First-principles data

According to r²SCAN+rVV10, Ba1 K2 Np1 Te4 (space group P2/m) has a conduction-band effective mass of 5.90 m_e.
At the r2SCAN meta-GGA level, BiAuO3 (space group Pbcm) shows a B/G ratio of 2.49, a longitudinal elastic wave velocity (v_l) of 3.67 km/s, a transverse wave speed c_T of 1.88 km/s, a v_m of 2.10 km/s, a Debye temperature of 255 K and a minimal lattice thermal conductivity (k_min) of 0.68 W/m-K.
According to HSE06 + SOC, S1 Se1 Zr1 (space group P3m1) has a conductivity-to-relaxation-time ratio (undoped, a direction, 600 K) of 0.00013 ×10¹⁸ per Ω m s, a conductivity-to-relaxation-time ratio (undoped, a direction, 900 K) of 0.012 ×10¹⁸ per Ω m s, an intrinsic σ/τ along c at 600 K of 4.1e-05 ×10¹⁸ per Ω m s and an intrinsic σ/τ along c at 900 K of 0.0040 ×10¹⁸ per Ω m s.
According to HSE06 hybrid DFT, Cs4LiCa3Br12 (space group Im-3m) has a theoretical band gap in one spin channel of 5.87 eV.
According to HSE06 hybrid DFT, C3H3MnNaO6 (space group P213) has a theoretical bandgap of 5.03 eV.
According to r²SCAN+U+rVV10, Br6 Fe1 Zr1 (space group C2/c) has an energy above hull (E_hull) of 0.0 meV atom⁻¹ and a ρ of 4.43 g/cm3.
According to r²SCAN with HSE06 band edges, Ni on Si's site in 21R-SiC (space group R3m) (site 3a at 0 0 0.24) has a PL FWHM (300 K, hole capture, initial charge -1) of 0.36 eV.
At the r2SCAN meta-GGA level, the (101) surface plane of Ag1 Zr2 (space group I4/mmm) (half a plane of Ag termination above Zr) shows an out-of-plane displacement of outer silver atoms (positive away from the slab centre) of -0.08 Å.
At the r²SCAN with HSE06 band edges level, a substitutional Tb impurity at the Na site in Cl1 F6 Na3 Sn2 (space group R-3c) (12c position, (x, y, z) = (0, 0, 0.18), growth chemical potentials minimizing the defect's E_form) (remark: further charges may be stable) shows an E_form at the VBM (q = +2) of -2.75 eV and an E_form at the VBM (q = 0) of 3.77 eV.
According to r²SCAN+U, Be3Fe4Si3O12Se (space group P2) has a Fe 3d orbital occupancy per atom of 6.2, a band center ε_3d − E_VBM of occupied Fe states of -3.47 eV, a Si 3p orbital occupancy per atom of 0.9, a band center ε_3p − E_VBM of occupied Si states of -5.98 eV, an O 2p orbital occupancy per atom of 5.2 and a band center ε_2p − E_VBM of occupied O states of -4.52 eV.
According to r²SCAN+U, (VO)3(AsO4)2·2H2O (space group P-1) has a B/G ratio of 1.58, a longitudinal elastic wave velocity (v_l) of 6.31 km/s, a transverse wave speed c_T of 3.69 km/s, a v_m of 4.09 km/s, a Debye temperature of 555 K and a minimal lattice thermal conductivity (k_min) of 1.6 W/m-K.
At the r2SCAN meta-GGA level, Ca1 In1 Sn2 (space group P4/mmm) shows a modulus of the indium nuclear quadrupole coupling e²Qq/h of 79.1 MHz, a highest-frequency In NQR line of 13.2 MHz, a principal component of the electric field gradient at the tin site of 14.9 ×10²¹ V/m² and a η of the EFG at Sn of 0.40.